{"compound": "CoNiCuAl", "space_group": "F-43m", "method": "PBEsol+DMFT", "γ_el [mJ/(mol K²)]": 10.336}